Simulation summary

compound & symmetry & case & method & remark & result \\
\hline
Zr3Mn2Rh & P4/mmm & - & r2SCAN meta-GGA & - & energy above hull 88 meV/atom; cohesive energy 5.12 eV/atom; states at Fermi level 0.88 per eV per atom; unenhanced Sommerfeld coefficient 12.42 mJ/(mol K²); density 7.35 g/cm³ \\
Sr2Ni3RhSn4 & P-4m2 & - & r2SCAN meta-GGA & - & energy above hull 31 meV/atom; cohesive energy 4.07 eV/atom; states at Fermi level 0.64 per eV per atom; unenhanced Sommerfeld coefficient 15.1 mJ/(mol K²); density 7.33 g/cm³; formation energy with spin-orbit coupling -0.462 eV/atom \\
Sn₃Pd₁₂Mo & P4/mmm & - & r2SCAN meta-GGA & - & energy above hull 30 meV/atom; cohesive energy 4.40 eV/atom; states at Fermi level 0.33 per eV per atom; unenhanced Sommerfeld coefficient 12.3 mJ/(mol K²); density 11.39 g/cm³; formation energy with spin-orbit coupling -0.362 eV/atom \\
VP₂ & C2/m & uniaxial [001] strain of -0.8% & PBEsol+DMFT & - & electronic heat capacity coefficient γ 0.942 mJ/(mol K²) \\
Pd₂Y₃La₂ & C2/m & - & r2SCAN meta-GGA & - & energy above hull 17 meV/atom; cohesive energy 4.58 eV/atom; states at Fermi level 0.89 per eV per atom; unenhanced Sommerfeld coefficient 14.63 mJ/(mol K²); density 6.28 g/cm³ \\
Be₂AsN₃ & Cmc2₁ & - & DFT (PBEsol) & - & lowest optical phonon at the zone centre (negative if imaginary) 207.4 cm⁻¹; mean electronic relative permittivity 5.357; mean linear thermal expansion coefficient at 300 K 4.192 10⁻⁶/K; mean Grüneisen parameter at 300 K 0.924; heat capacity at constant pressure at 300 K 84.18 J/(mol K); entropy at 298.15 K 53.400 J/(mol K) \\
Au₈Al₃ alloyed with Zn at 3 of 32 Au positions and Bi at 5 of 12 Al positions & - & - & r2SCAN meta-GGA & it fails the test of stability & volume change on forming from the elements 0.247 %; heat of formation -0.138 eV/atom; energy above competing phases 0.063 eV/atom \\
FeSi3 & P2/m & - & PET-MAD, harmonic, at constant volume, on a structure that the potential relaxed and DFT didn't & - & harmonic heat capacity at 298 K by a learned potential 83.6 J/(mol K) \\